We ran r2SCAN on tetragonal Yb2Cu2In (#127) and found that its modulus of elasticity in shear is 25.5 GPa, its Young's modulus E is 67.2 GPa, its lateral contraction ratio ν is 0.32, its crystallographic density Dx is 9.32 g/cm^3, its bulk modulus (K) is 60.7 GPa and its elastic anisotropy index Aᵁ is 1.8.

When triclinic CsPd(SO4)2 (#2) is calculated with r2SCAN, the magnetic moment is 0.08 Bohr magnetons per atom.

When N on O's site in LaRhO3 (Pnma) is calculated with the study of a defect (r2SCAN, along one configuration coordinate), the acceptor emission bandwidth at RT is 0.36 eV and the defect electron-phonon coupling strength (Huang-Rhys S) is 8.0.

When orthorhombic CaLaSi2 (#26) is calculated with PBEsol (remark: without LO-TO splitting), the highest optical phonon frequency at Γ is 346 cm-1.

We ran r2SCAN on orthorhombic V2MoB4 (#71) and found that its stiffness matrix element C44 is 224 GPa, its stiffness matrix element C55 is 230 GPa and its stiffness matrix element C66 is 265 GPa.

Experiment gives Ga (Cmce) a mean surface energy of 0.77 J/m² (293 K). When the (110) body-centered tetragonal gallium surface (18.0 Å film) is calculated with LDA (remark: doubtful: it includes the strain energy of another functional's geometry), the surface energy per unit area is 0.77 J m-2.

We ran PET-OMAD-S (machine-learned potential) on trigonal Ga2AlN2P (#156) (-1% biaxial strain in the (11-20) plane) and found that its atomic volume is 13.5 Å^3/atom.

We ran r2SCAN+U on BaLaCuCoO5 (P4mm) and found that its hull distance is 0.0 meV atom⁻¹ and its crystallographic density Dx is 6.57 g/cm^3.